First-principles data

TiP₂H₈Br₆ in #164 was studied in r2SCAN+rVV10, where its in-plane (ab) hole effective mass equals 3.5 m_e and its effective mass of holes in the c direction equals 6.1 m_e.

HgC12N6H8Br2 in P-1 was studied in r2SCAN+rVV10, where its hole effective mass at 6° from [011] equals 0.88 m_e and its hole effective mass at 5° from [011̄] equals 4.0 m_e.

Within r2SCAN meta-GGA, GaScO₃ in #148 is found to have an in-plane (ab) hole effective mass of 1.9 m_e and an effective mass of holes in the c direction of 2.6 m_e.

Within r2SCAN+rVV10, SnSb3As in Cc is found to have a hole effective mass along the b axis of 0.32 m_e, a hole effective mass at 7° from the a* axis of 0.56 m_e and an effective mass of holes at 7° to the c-axis of 1.5 m_e.

Gd₂Ba₂O₅ in #99 was studied in r2SCAN meta-GGA, where its in-plane (ab) hole effective mass equals 0.68 m_e.

Within r2SCAN+rVV10, LiAl(NH₂)₄ (lithium aluminum amide) in #14 is found to have a mh* (∥ a) of 5.4 m_e, a hole effective mass perpendicular to the ab plane of 20 m_e and a hole effective mass along the b axis of 24 m_e.

Within r2SCAN meta-GGA, Ga₂Ba₃O₆ in #139 is found to have an in-plane (ab) hole effective mass of 1.0 m_e.

CrLiGeTe₃ in #11 was studied in r2SCAN+rVV10, where its hole effective mass at 2° from the a axis equals 0.40 m_e, its hole effective mass along the b axis equals 1.0 m_e and its hole mass 2° off the ab-plane normal equals 2.0 m_e.